We ran r2SCAN+rVV10 on amorphous Al41B32Si20Zn7 oxide (remark: a learned potential made the glass) and found that its isochoric specific heat capacity from harmonic phonons at 100 K is 0.269 kJ/(kg K), its isochoric specific heat capacity from harmonic phonons at 150 K is 0.424 kJ/(kg K), its isochoric specific heat capacity from harmonic phonons at 200 K is 0.559 kJ/(kg K), its isochoric specific heat capacity from harmonic phonons at 250 K is 0.673 kJ/(kg K), its isochoric specific heat capacity from harmonic phonons at 300 K is 0.767 kJ/(kg K) and its isochoric specific heat capacity from harmonic phonons at 400 K is 0.909 kJ/(kg K). When amorphous Co77B13Ti10 is calculated with r2SCAN (remark: a learned potential made the glass), the isochoric specific heat capacity from harmonic phonons at 100 K is 0.237 kJ/(kg K), the isochoric specific heat capacity from harmonic phonons at 150 K is 0.327 kJ/(kg K), the isochoric specific heat capacity from harmonic phonons at 200 K is 0.378 kJ/(kg K), the isochoric specific heat capacity from harmonic phonons at 250 K is 0.408 kJ/(kg K), the isochoric specific heat capacity from harmonic phonons at 300 K is 0.428 kJ/(kg K) and the isochoric specific heat capacity from harmonic phonons at 400 K is 0.450 kJ/(kg K). We ran r2SCAN+rVV10 on amorphous As33Sb26Se41 (remark: a learned potential made the glass) and found that its isochoric specific heat capacity from harmonic phonons at 500 K is 0.277 kJ/(kg K) and its isochoric specific heat capacity from harmonic phonons at 600 K is 0.278 kJ/(kg K). When melt-quenched amorphous Ge$_{35}$As$_{30}$Se$_{35}$ is calculated with r2SCAN+rVV10 (remark: a learned potential made the glass), the isochoric specific heat capacity from harmonic phonons at 100 K is 0.221 kJ/(kg K), the isochoric specific heat capacity from harmonic phonons at 150 K is 0.269 kJ/(kg K), the isochoric specific heat capacity from harmonic phonons at 200 K is 0.292 kJ/(kg K), the isochoric specific heat capacity from harmonic phonons at 250 K is 0.305 kJ/(kg K), the isochoric specific heat capacity from harmonic phonons at 300 K is 0.312 kJ/(kg K) and the isochoric specific heat capacity from harmonic phonons at 400 K is 0.320 kJ/(kg K). We ran r2SCAN+rVV10 on amorphous Si93H7 at 2.303 g/cm³ (remark: a learned potential made the glass) and found that its isochoric specific heat capacity from harmonic phonons at 500 K is 0.854 kJ/(kg K) and its isochoric specific heat capacity from harmonic phonons at 600 K is 0.878 kJ/(kg K). We ran r2SCAN on a-Co$_{62}$B$_{33}$W$_{5}$ (remark: a learned potential made the glass) and found that its isochoric specific heat capacity from harmonic phonons at 500 K is 0.466 kJ/(kg K) and its isochoric specific heat capacity from harmonic phonons at 600 K is 0.478 kJ/(kg K). When melt-quenched amorphous 58.7In$_{2}$O$_{3}$-33.3HfO$_{2}$-7.9SnO$_{2}$ (mol%) is calculated with r2SCAN+rVV10 (remark: a learned potential made the glass), the isochoric specific heat capacity from harmonic phonons at 500 K is 0.386 kJ/(kg K) and the isochoric specific heat capacity from harmonic phonons at 600 K is 0.397 kJ/(kg K). When melt-quenched amorphous Si$_{88}$H$_{12}$ (2.099 g/cc) is calculated with r2SCAN+rVV10 (remark: a learned potential made the glass), the isochoric specific heat capacity from harmonic phonons at 100 K is 0.305 kJ/(kg K), the isochoric specific heat capacity from harmonic phonons at 150 K is 0.478 kJ/(kg K), the isochoric specific heat capacity from harmonic phonons at 200 K is 0.609 kJ/(kg K), the isochoric specific heat capacity from harmonic phonons at 250 K is 0.700 kJ/(kg K), the isochoric specific heat capacity from harmonic phonons at 300 K is 0.764 kJ/(kg K) and the isochoric specific heat capacity from harmonic phonons at 400 K is 0.841 kJ/(kg K). We ran r2SCAN+rVV10 on melt-quenched amorphous Si$_{0.76}$Al$_{0.24}$O$_{1.742}$N$_{0.092}$ (remark: a learned potential made the glass) and found that its isochoric specific heat capacity from harmonic phonons at 100 K is 0.255 kJ/(kg K), its isochoric specific heat capacity from harmonic phonons at 150 K is 0.411 kJ/(kg K), its isochoric specific heat capacity from harmonic phonons at 200 K is 0.542 kJ/(kg K), its isochoric specific heat capacity from harmonic phonons at 250 K is 0.653 kJ/(kg K), its isochoric specific heat capacity from harmonic phonons at 300 K is 0.745 kJ/(kg K) and its isochoric specific heat capacity from harmonic phonons at 400 K is 0.885 kJ/(kg K). We ran r2SCAN+rVV10 on melt-quenched amorphous 35.6GeO$_{2}$-28.9SiO$_{2}$-24.4TiO$_{2}$-11.1Ta$_{2}$O$_{5}$ (mol%) (remark: a learned potential made the glass) and found that its isochoric specific heat capacity from harmonic phonons at 100 K is 0.196 kJ/(kg K), its isochoric specific heat capacity from harmonic phonons at 150 K is 0.292 kJ/(kg K), its isochoric specific heat capacity from harmonic phonons at 200 K is 0.368 kJ/(kg K), its isochoric specific heat capacity from harmonic phonons at 250 K is 0.429 kJ/(kg K), its isochoric specific heat capacity from harmonic phonons at 300 K is 0.477 kJ/(kg K) and its isochoric specific heat capacity from harmonic phonons at 400 K is 0.546 kJ/(kg K). When melt-quenched amorphous 44.2TiO$_{2}$-6.1Nb$_{2}$O$_{5}$-4.4Bi$_{2}$O$_{3}$-45.3TeO$_{2}$ (mol%) is calculated with r2SCAN+rVV10 (remark: a learned potential made the glass), the isochoric specific heat capacity from harmonic phonons at 100 K is 0.191 kJ/(kg K), the isochoric specific heat capacity from harmonic phonons at 150 K is 0.280 kJ/(kg K), the isochoric specific heat capacity from harmonic phonons at 200 K is 0.349 kJ/(kg K), the isochoric specific heat capacity from harmonic phonons at 250 K is 0.400 kJ/(kg K), the isochoric specific heat capacity from harmonic phonons at 300 K is 0.438 kJ/(kg K) and the isochoric specific heat capacity from harmonic phonons at 400 K is 0.487 kJ/(kg K). When melt-quenched amorphous 51ZrO$_{2}$-35SiO$_{2}$-14HfO$_{2}$ (mol%) is calculated with r2SCAN+rVV10 (remark: a learned potential made the glass), the isochoric specific heat capacity from harmonic phonons at 500 K is 0.564 kJ/(kg K) and the isochoric specific heat capacity from harmonic phonons at 600 K is 0.589 kJ/(kg K). When melt-quenched amorphous Ga$_{16}$Se$_{84}$ is calculated with r2SCAN+rVV10 (remark: a learned potential made the glass), the isochoric specific heat capacity from harmonic phonons at 100 K is 0.228 kJ/(kg K), the isochoric specific heat capacity from harmonic phonons at 150 K is 0.269 kJ/(kg K), the isochoric specific heat capacity from harmonic phonons at 200 K is 0.289 kJ/(kg K), the isochoric specific heat capacity from harmonic phonons at 250 K is 0.300 kJ/(kg K), the isochoric specific heat capacity from harmonic phonons at 300 K is 0.306 kJ/(kg K) and the isochoric specific heat capacity from harmonic phonons at 400 K is 0.313 kJ/(kg K). When a-Fe$_{72}$Si$_{15}$Zr$_{13}$ is calculated with r2SCAN (remark: a learned potential made the glass), the isochoric specific heat capacity from harmonic phonons at 100 K is 0.236 kJ/(kg K), the isochoric specific heat capacity from harmonic phonons at 150 K is 0.320 kJ/(kg K), the isochoric specific heat capacity from harmonic phonons at 200 K is 0.364 kJ/(kg K), the isochoric specific heat capacity from harmonic phonons at 250 K is 0.389 kJ/(kg K), the isochoric specific heat capacity from harmonic phonons at 300 K is 0.404 kJ/(kg K) and the isochoric specific heat capacity from harmonic phonons at 400 K is 0.420 kJ/(kg K). We ran r2SCAN+rVV10 on amorphous Sb25As23Ge12Se40 (remark: a learned potential made the glass) and found that its isochoric specific heat capacity from harmonic phonons at 500 K is 0.279 kJ/(kg K) and its isochoric specific heat capacity from harmonic phonons at 600 K is 0.280 kJ/(kg K). We ran r2SCAN on amorphous Co48Fe30Nb11P11 (remark: a learned potential made the glass) and found that its isochoric specific heat capacity from harmonic phonons at 100 K is 0.230 kJ/(kg K), its isochoric specific heat capacity from harmonic phonons at 150 K is 0.311 kJ/(kg K), its isochoric specific heat capacity from harmonic phonons at 200 K is 0.352 kJ/(kg K), its isochoric specific heat capacity from harmonic phonons at 250 K is 0.375 kJ/(kg K), its isochoric specific heat capacity from harmonic phonons at 300 K is 0.389 kJ/(kg K) and its isochoric specific heat capacity from harmonic phonons at 400 K is 0.404 kJ/(kg K).